Computed values

barium yttrium manganese sulfide (BaY2MnS5) (space group I4/mcm) / DFT (r2SCAN) / barycentre of the filled part of the S 3p band referenced to the valence band edge E_v: -2.54 eV
strontium palladium aluminum silicide (SrPdAlSi2) (space group I-4m2) / DFT (r2SCAN) / optical dielectric constant (real part, 633 nm): 5.0 / Im(ε) at 633 nm: 15
V-Mn-Ni compound VMnNi6 (space group P4/mmm) / DFT (r2SCAN) / formation energy: -0.20 eV/atom
Pd-Zn compound Pd6Zn (space group R-3m) / DFT (r2SCAN) / reflectance at a wavelength of 450 nm: 58 % / reflectance at a wavelength of 550 nm: 63 % / reflectance at a wavelength of 633 nm: 65 % / reflectance at a wavelength of 650 nm: 65 %
Ba5Ga5As (space group P-6m2) / DFT (r2SCAN) / colour parameter L*: 75 / a* coordinate in CIELAB color space: 3 / color parameter b*: 1 / C*: 3
lanthanum yttrium iridium oxide (LaYIrO6) (space group P-31c) / DFT (r2SCAN) / valence-band separation E_v1 − E_v2 within the VBM spin channel: 0.00 eV
SnHfGe2O7 (space group C2) / HSE06+BSE / exciton binding energy (lowest direct state): 0.488 eV / E_X (lowest bright state): 3.652 eV / refractive index at 589 nm including excitonic effects: 2.256
cobalt sulfide (CoS2) (space group Pa-3) / DFT (r2SCAN) / optical absorption per unit volume of a small spherical particle in water between 400 and 700 nm: 8.7 μm²/μm³ / optical absorption per unit volume of a small spherical particle in water between 700 and 1350 nm: 9.8 μm²/μm³
MnScAlS4 (space group Imma) / DFT (r2SCAN) / largest sphere-integrated spin magnetisation: 4.32 μB / altermagnetic stabilisation energy, min E_other − min E_AM: -11 meV per magnetic atom
cesium cadmium telluride (Cs2Cd3Te4) (space group Ibam) / r2SCAN+rVV10 / K/μ: 1.97 / v_l: 2.50 km s⁻¹ / transverse elastic wave velocity v_t: 1.38 km s⁻¹ / average elastic wave velocity v_m: 1.54 km s⁻¹ / Debye temperature θ_D: 136 K / minimum lattice thermal conductivity: 0.26 W/mK
rhodium niobium selenide (RhNb3Se6) (space group P6322) / DFT (r2SCAN) / density of states at the Fermi level: 0.45 per eV per atom
MnIrCoAl (space group P42/mmc) / PBEsol+DMFT / largest screened d-shell local moment in the paramagnetic phase: 3.414 μB / largest instantaneous d-shell magnetic moment: 3.607 μB